With G₀W₀@r2SCAN, with spin-orbit coupling where it matters, at 300 K, we obtain for AgZnInSe3 in C2221 (start: r²SCAN, carriers: holes) a DOS mass of holes m<sub>dh</sub> from G0W0 quasiparticle bands of 0.53 m0.